Simulation summary

r2SCAN+rVV10 predicts that orthorhombic Pu2CsBr5 (space group Immm) has a unit cell volume (16 atoms) of 537.3 Å³ and a volume per atom of 33.58 Å³.
GGA-PBE predicts that W4MnFeB4 (space group P4/m) has a unit cell volume (Z = 1) of 105.6 Å³ and a volume per atom of 10.56 Å³.
MACE-MPA-0 (machine-learned potential) predicts that monoclinic Zn2CdMg3Te3S3 (space group Pm) has a unit cell volume (Z = 2) of 666.5 Å³ and a volume per atom of 27.77 Å³.
GGA-PBE predicts that tetragonal PdO (space group P42/mmc) has a conventional cell volume (4 atoms) of 52.15 Å³ and a volume per atom of 13.04 Å³.
r²SCAN predicts that K2BaO (space group P4/nmm) has a unit cell volume of 1178 Å³ and a number of formula units Z of 6.
PET-OMat-S (machine-learned potential) predicts that anti-rutile dititanium nitride has a unit cell volume of 74.66 Å³, a number of atoms in the cell of 6 and a volume per atom of 12.44 Å³.
r²SCAN gives TlLuTe2 (space group R-3m) a volume of the conventional unit cell (hexagonal axes) of 405.6 Å³, a number of atoms in the cell of 12 and a volume per atom of 33.80 Å³.
PBE+D3(BJ) gives monoclinic Sn3HfTe8 (space group P2/m) a unit-cell volume (12 atoms) of 363.4 Å³.
GGA-PBEsol predicts that orthorhombic ZnBe2Cl6 (space group C222) has a cell volume of 495.8 Å³ and a number of formula units Z of 2.
PET-OMAD-S (machine-learned potential) predicts that hexagonal zinc oxide (space group P63/m) has a unit cell volume of 170.8 Å³ and a number of formula units Z of 6.
r²SCAN predicts that poitevinite (CuSO4·H2O) has a cell volume V (18 atoms) of 177.3 Å³.
SevenNet-0+D3(BJ) (machine-learned potential) gives trigonal tin dioxide (space group P3121) a volume of the conventional unit cell of 142.2 Å³ and a number of atoms in the cell of 9.